Calculated properties

Formula	Symmetry	Case	Theory	Ordering energy by a learned potential's cluster expansion [meV per atom]
tetragonal Hf$_{2}$TiSb	I$\bar{4}$	pair: Hf Ti	PET-MAD, in a cluster expansion on structures that the potential relaxed and DFT didn't	25